First-principles data

- Mg2NiSn2 in C2/m: DFT (r2SCAN) electronic density of states at the Fermi level N(EF) 0.38 per eV per atom